r²SCAN with HSE06 band edges gives a vacancy on the oxygen sublattice in tetragonal scheelite BVO (remark: further charges may be stable) a zero phonon line (hole capture at charge +1) of 2.50 eV, a relaxation energy (hole capture at charge +1) of 0.89 eV, a mean phonon energy (hole capture at charge +1) of 75 meV, a lower bound on the Huang Rhys factor (hole capture at charge +1) of 12.0, a classical barrier to nonradiative capture (hole capture at charge +1) of 0.72 eV and an emission peak if radiative (hole capture at charge +1) of 1.60 eV.
r²SCAN gives MgO₆RuSb (P4₂nm) (at 600 K) a frequency below which heat is carried (50%) of 80 cm-1 and a frequency below which heat is carried (90%) of 193 cm-1.